Task: estimate the SevenNet-0+D3(BJ) (machine-learned potential) result for boron thiophosphate (BPS₄) (space group I4̄, tetragonal).
Answer: unit-cell volume 219.1 Å³ and number of atoms in the cell 12

Q: What does MS1 give for ordered Ba₀.₅Sr₁.₅MgSbAs (space group Cm, monoclinic)?
A: The volume of the unit cell is 660.5 Å³ and the number of atoms in the cell is 20.

Q: What does PBE+D3(BJ) give for rock-salt sodium bromide?
A: The unit cell volume (Z = 4) is 205.3 Å³.

Task: estimate the optPBE-vdW result for CaRu₂SiGe (space group I4mm, tetragonal).
Answer: unit cell volume 178.4 Å³ and number of atoms in the cell 10

Task: estimate the DFT-r2SCAN result for TlAgOF₂ (space group Cmcm, orthorhombic).
Answer: volume of the unit cell 285.4 Å³, number of atoms in the cell 20 and volume per atom 14.27 Å³

Q: What does r²SCAN+rVV10 give for Bi₂SnTe₂ (space group P3̄m1, trigonal)?
A: The unit-cell volume is 505.7 Å³ and the number of atoms in the cell is 15.

Q: What does HSE06+D3 give for rubidium monofluorophosphate (Rb₂PO₃F) (space group Pnma, orthorhombic)?
A: The unit cell volume is 492.8 Å³ and the number of formula units Z is 4.

Task: estimate the DFT-PBEsol result for Fe2Zr2CSi2 (space group C2/m).
Answer: conventional cell volume 186.3 Å³ and number of formula units Z 2